DFT results

When AgAlSnSe$_4$ in I$\bar{4}$ is calculated with DFT-PBEsol, the harmonic mean of the directional hole effective masses is 0.268 mₑ.
We ran DFT-r2SCAN on CdSiBr$_6$ in R$\bar{3}$ (remark: doubtful) and found that its harmonic mean of the directional hole effective masses is 1.415 mₑ.
We ran r2SCAN+D3(BJ) on ordered In$_{0.25}$Ga$_{0.75}$Te$_{0.5}$S$_{0.5}$ in P3m1 and found that its harmonic mean of the directional hole effective masses is 0.288 mₑ.
We ran DFT-PBEsol on Cu$_2$CdSiS$_2$Se$_2$ in C2 (under +1.5% shear between [100] and [010]) and found that its harmonic mean of the directional hole effective masses is 0.336 mₑ, its strain energy per atom is 0.562 meV atom⁻¹ and its shearing stress is 0.594 GPa.
We ran DFT-PBEsol on H$_6$VO$_3$F$_3$ in R3m (under 3 GPa) (remark: doubtful: the gap is so narrow that the bands may be inverted) and found that its harmonic mean of the directional hole effective masses is 5.366 mₑ.
We ran rVV10 on C26H16O2 in P21/c (at 1.5 GPa) and found that its harmonic mean of the directional hole effective masses is 1.492 mₑ.
When BaMgAg2As2O8 in P-3 is calculated with DFT-HSE06 (remark: doubtful), the harmonic mean of the directional hole effective masses is 1.780 mₑ.
When Na$_3$Bi$_2$SbTe$_6$ in C2/m is calculated with DFT-PBEsol (remark: doubtful: it relaxed to a cell whose proportions differ from the given one's by over 8%), the harmonic mean of the directional hole effective masses is 0.794 mₑ, the Voigt–Reuss–Hill shear modulus is 17.05 GPa, the E$_{VRH}$ is 43.03 GPa, the frequency of the highest optical mode at Γ in the computed cell is 150.2 cm⁻¹, the mixing enthalpy with respect to R$\bar{3}$m NaBiTe$_2$ and R$\bar{3}$m NaSbTe$_2$ is 0.572 meV atom⁻¹ and the Hill-averaged Poisson ratio is 0.262.